First-principles data

AM05 run on AlW₂Nb [Fm3̄m] finished: unit cell volume (Z = 4) = 251.7 Å³
DFT (r2SCAN) run on Li3Ga [Fm-3m] (remark: doubtful) finished: unit cell volume = 251.0 Å³, number of formula units Z = 4, volume per atom = 15.69 Å³
DFT (r2SCAN) run on AgNiO₂ [P2/m] finished: unit cell volume = 91.76 Å³, number of formula units Z = 2, volume per atom = 11.47 Å³
r2SCAN+SOC run on Ba3SrBi2S [Immm] finished: conventional cell volume = 598.7 Å³, number of atoms in the cell = 14
DFT (r2SCAN) run on Zr4MoGe3 [I4/mcm] finished: volume of the conventional unit cell = 591.2 Å³, number of atoms in the cell = 32
DFT-PBEsol run on Co3Ni4Cu [P3m1] finished: cell volume V = 84.07 Å³, number of atoms in the cell = 8
rev-vdW-DF2 run on Al₂Au₂Li₂Sr [R3̄m] finished: volume of the unit cell (hexagonal axes) = 439.8 Å³, number of atoms in the cell = 21
DFT (r2SCAN) run on Zn₂BeMgS₄ [P3m1] finished: volume of the conventional unit cell = 152.4 Å³, number of atoms in the cell = 8, volume per atom = 19.05 Å³
MACE-MPA-0+D3(BJ) (machine-learned potential) run on GaLuO₃ [R3̄c] finished: unit-cell volume (hexagonal axes) = 322.3 Å³, number of formula units Z = 6
DFT (r2SCAN) run on Rb2PdSSe [Cm] finished: cell volume V (40 atoms) = 1123 Å³, volume per atom = 28.08 Å³
r2SCAN+U run on TlMnC₂O₆ [P1̄] finished: cell volume (10 atoms) = 130.2 Å³
DFT (r2SCAN) run on WGdO₄ [Cmmm] finished: unit cell volume (Z = 2) = 160.8 Å³
PBEsol+U run on CaSb₂TiS₆ [R3] finished: volume of the conventional unit cell (hexagonal axes, Z = 3) = 688.0 Å³
optB88-vdW run on Al₂Ba₂Se₅ [P3̄m1] finished: unit cell volume (9 atoms) = 283.5 Å³
PET-MAD-S 1.6 (machine-learned potential) run on Al4PN3 [P-43m] finished: volume of the conventional unit cell (Z = 1) = 100.8 Å³, volume per atom = 12.60 Å³
PBEsol+D3(BJ) run on CuCd2InS4 [Cm] finished: volume of the unit cell (Z = 2) = 352.9 Å³